DFT results

PtPdGeSi (space group Pmc21)
functional: MACE-MPA-0 (machine-learned potential)
conventional cell volume (8 atoms): 126.3 Å³

Co2PdPt (space group P-1)
functional: PBEsol
conventional cell volume: 102.5 Å³
number of formula units Z: 2

TiMo3CN3 (space group Pm-3m)
functional: rMS-RPBEl
conventional cell volume: 80.41 Å³
number of formula units Z: 1

barium digermanide (space group P-3m1)
functional: r²SCAN
conventional cell volume (3 atoms): 83.77 Å³
volume per atom: 27.92 Å³